DFT results

At the r2SCAN level, 8H-ZnS (space group P63mc) (at 600 K) shows a lattice thermal conductivity κ_L of 12 W/(m K), a κ_L (isotopically pure) of 12 W/(m K), a lattice thermal conductivity of a polycrystal with 100 nm grains of 5.6 W/(m K), a phonon thermal diffusivity of 5.8 mm²/s, a C_V of 2.06 MJ/(m³ K) and a heat-capacity-weighted anharmonic linewidth (% of frequency) of 4.1.
According to PBEsol, ScInN2 (space group Pmn21) has a softest optical mode frequency at q = 0 (negative if unstable) of 97.46 cm-1, a mean high-frequency relative permittivity of 6.959 and an isotropically averaged refractive index n(λ → ∞) of 2.638.
At the r2SCAN level, SrAg6O4 (space group Pnna) shows a mass per unit volume of 7.33 g cm⁻³, an E_hull (compound itself excluded from the hull) of 2 meV atom⁻¹ and a cohesive energy (E_coh) of 3.47 eV per atom.
According to r2SCAN, Sb_Ag in α-AgGaO2 (space group R-3m) (1 in 7) has a M_tot per cell of 1.996 Bohr magnetons and a max. atomic spin moment m_s of 0.443 Bohr magnetons.
At the r2SCAN level, celsian (BaAl2Si2O8) shows a main component V_zz of the EFG tensor at Ba of -6.77 ×10²¹ V/m², a η_Q(Ba) of 0.88, an absolute value of the nuclear quadrupole coupling constant of barium of 38.7 MHz and a highest-frequency Ba NQR line of 21.7 MHz.
According to r2SCAN + SOC, hole transport in LiInRh4O8 (space group F-43m) (remark: The undoped crystal's own electrons and holes change the coefficient by 10 μV/K or more up to 10¹⁸ per cm³ at 600 K and up to 10²⁰ at 900 K, and the second set's often at heavier doping and lower temperature too. Those values, of which some even have their sign reversed, hang on the gap, and on giving electrons and holes the same relaxation time. r2SCAN usually makes a gap too narrow. HSE06 gives these bands a gap of 2.36 eV) has a maximum PF/τ at 300 K of 23 ×10¹⁰ W/(m K² s), a maximum PF/τ at 600 K of 29 ×10¹⁰ W/(m K² s) and a maximum PF/τ at 900 K of 27 ×10¹⁰ W/(m K² s).
At the PBEsol level, VMnCoPd (space group Pmmm) (remark: doubtful) shows a formation energy from the elements of -0.13 eV per atom.
At the r2SCAN level, Mg5In (space group Cm) shows an In 5s orbital occupancy per atom of 1.6, a centre of gravity of the occupied In 5s states with respect to the Fermi energy of -5.54 eV, an In 5p orbital occupancy per atom of 3.3 and a centre of gravity of the occupied In 5p states with respect to the Fermi energy of -2.91 eV.
At the r2SCAN level, Pd6Pt2Al (space group P42/mnm) shows an average Pd Bader charge of -0.12 e, an average Pt Bader charge of -0.65 e and an average Al Bader charge of 2.05 e.
According to r2SCAN+rVV10, NiCoS4 (space group C2/m) has a work function W of the 2D sheet of 6.20 eV, a single-layer total magnetization of 0.36 μB per formula unit, a monolayer thickness t (top to bottom atomic plane) of 2.51 Å, a repeat distance per layer in the bulk of 4.70 Å and a closest atomic contact between neighboring layers of 3.09 Å.
According to r2SCAN, Cu2ZrSn (space group P63/mmc) has a compression modulus of 128 GPa.
According to r2SCAN, Hf5MoFe4 (space group P4/mmm) has a g(E_F) of 0.61 per eV per atom.
According to r2SCAN, Mg3Ag3In2 (space group Pmmn) has an unscreened plasma energy of the conduction electrons of 5.13 eV, a smallest eigenvalue of the unscreened plasma frequency tensor of 4.81 eV, a position of the lowest plasmon resonance of 10.64 eV, a localised surface plasmon Q factor (−ε_1/ε_2) for 633 nm light of 0.49, a total solar absorptance of an opaque surface of 27 % and a fraction of daylight transmitted by a 10-nm-thick film of 11 %.
According to r2SCAN+U, the Ba2W3O10 (100) surface (space group C2/m) (top layer half a layer of O, then O, from the bulk band edges) has a surface ionization potential of 4.59 eV.
According to r2SCAN on a learned potential's paths, interstitial Cu diffusion in Cu2MgGeSe4 (space group I-42m) (ion charge: 1, path: the easiest) has a diffusion barrier of 0.31 eV.
At the r2SCAN with HSE06 band edges level, Al_Ti in geikielite (MgTiO3) (space group R-3) shows an acceptor ionization energy (0/-) of 1.51 eV and an E_c − ε(0/-) of 3.80 eV.
At the r2SCAN+U level, Cs2Fe2P3O8F7 (space group Aea2) shows a main component V_zz of the EFG tensor at Cs of -6.08 ×10²¹ V/m², a η_Q(Cs) of 0.28, an absolute value of the nuclear quadrupole coupling constant of cesium of 0.504 MHz, a highest-frequency Cs NQR line of 0.107 MHz, a main component V_zz of the EFG tensor at Fe of -2.45 ×10²¹ V/m² and a η_Q(Fe) of 0.74.
At the r2SCAN+rVV10 level, HTeO3 (space group Pna21) shows a density of states effective mass of holes of 2.0 m_e, a VB effective density of states at 300 K of 7.1e+19 cm⁻³ and an energy separation between the two highest valence bands of 0.00 eV.
At the r2SCAN level, CdCo2Se4 (space group Fd-3m) shows an energy separation between the two highest valence bands of 0.00 eV.
At the r2SCAN level, NbCrMn4 (space group F-43m) shows a g(E_F) of 0.59 per eV per atom.
According to r2SCAN, LaMg3Ru (space group P21/m) has a calculated E_g of 0.00 eV.
According to PET-MAD-S 1.6 (machine-learned potential), V2WMo (space group Fm-3m) (at 6 GPa) has a softest optical mode frequency at q = 0 (negative if unstable) of 186.3 cm-1.
According to r2SCAN and r2SCAN+rVV10, Si2Se3S (space group Cm) (remark: signs depend on the cell's orientation) has a bare electronic contribution to r11 of 0.51 pm/V, a bare electronic contribution to r51 of 0.03 pm/V, a bare electronic contribution to r53 of 0.00 pm/V, a bare electronic contribution to r13 of 0.03 pm/V, a bare electronic contribution to r62 of 0.00 pm/V and a bare electronic contribution to r42 of 0.01 pm/V.
At the HSE06 level, Fr2NaVCl6 (space group Fm-3m) shows a calculated E_g of 2.99 eV.